{"compound": "orthorhombic lanthanum oxide nitrate", "space_group": "No. 54", "method": "r²SCAN+rVV10", "average La Bader charge [e]": 2.19, "average N Bader charge [e]": 0.92, "average O Bader charge [e]": -0.78}
{"compound": "P-4m2 AlInP2(100) [zincblende (110)] on P-3m1 Ba3MgNb2O9(11-20)", "method": "r²SCAN+rVV10", "work of separation [J m-2]": 1.44, "shortest film–substrate distance [Å]": 1.82, "interfacial dipole shift [eV]": 2.12}